[PET-MAD-S 1.6 (machine-learned potential)] Cu1 Sb2 Sn1 [I-42d]: volume of the unit cell = 471.4 Å³, number of atoms in the cell = 16, volume per atom = 29.46 Å³
[SevenNet-0+D3(BJ) (machine-learned potential)] Cd1 Mg1 O3 Zn1 [Cm]: volume of the unit cell (24 atoms) = 322.5 Å³, volume per atom = 13.44 Å³
[r²SCAN+rVV10] CuHgSI [Pna21]: volume of the unit cell (Z = 4) = 413.0 Å³, volume per atom = 25.81 Å³
[DFT-PBEsol] Ag1 Al1 Ge1 Se4 [I-4]: volume of the unit cell (14 atoms) = 340.9 Å³
[vdW-DF-cx] Ca2 Cl3 I3 In2 [Cm]: volume of the unit cell = 662.4 Å³, number of atoms in the cell = 20
[DFT-r2SCAN] Ni2 Sn1 Sr6 [Immm]: volume of the unit cell = 1245 Å³, number of formula units Z = 4
[DFT-PBEsol] Ag1 Sc1 Sn1 [Amm2]: volume of the unit cell (6 atoms) = 121.7 Å³
[SevenNet-l3i5+D3(BJ) (machine-learned potential)] K3 O4 Pd2 Rb1 [Cm]: volume of the unit cell (20 atoms) = 336.9 Å³
[DFT-r2SCAN] Au6 Sc1 Zr1 [P4/mmm]: volume of the unit cell = 148.5 Å³, number of atoms in the cell = 8
[DFT-r2SCAN] NaFeO3 [R-3c] (remark: not the ground state): volume of the unit cell (hexagonal axes, Z = 6) = 285.2 Å³
[DFT-PBEsol] Cl1 H1 Tl1 [I4/mmm] (remark: doubtful: two programs disagree under PBEsol): volume of the unit cell = 333.1 Å³, number of formula units Z = 4
[DFT-r2SCAN] N3 Nb1 Sr2 [C2/c]: volume of the unit cell = 419.8 Å³, number of formula units Z = 4
[DFT-r2SCAN] Al1 Ga3 In2 Sb6 [P3m1]: volume of the unit cell = 373.0 Å³, number of atoms in the cell = 12, volume per atom = 31.08 Å³
[MACE-MPA-0 (machine-learned potential)] Si12 Ti1 V4 Zr1 [P2]: volume of the unit cell = 242.5 Å³, number of formula units Z = 1, volume per atom = 13.47 Å³
[DFT-r2SCAN] AlB2-type YSi₂: volume of the unit cell (3 atoms) = 57.43 Å³, volume per atom = 19.14 Å³
[B3LYP] α-GdC₂: volume of the unit cell = 90.18 Å³, number of atoms in the cell = 6